{"compound": "Cs2TlAg3Cl6", "space_group": "P4/mmm", "method": "r²SCAN + SOC", "valence-band spin splitting Δ_v [meV]": 0.00, "valence-band linear Rashba/Dresselhaus spin-splitting coefficient [eV Å]": 0.00, "spin-orbit-induced spin splitting in the conduction band [meV]": 0.00, "spin-splitting strength α in the conduction band [eV Å]": 0.00}